DFT results

compound; space group; theory; result
monoclinic Rb2KTlI4; P2/m, No. 10; DFT (r2SCAN); unit cell volume (Z = 1) 379.1 Å³
monoclinic ZrTaMoSi6; P2, No. 3; DFT (PBEsol); unit cell volume (9 atoms) 130.6 Å³
monoclinic ScInN2; C2/m, No. 12; vdW-DF2; unit cell volume (24 atoms) 317.4 Å³
rhombohedral TlBiTe2 (thallium bismuth telluride); R-3m, No. 166; r2SCAN+D3; "unit cell volume (hexagonal axes) 417.4 Å³; number of atoms in the cell 12"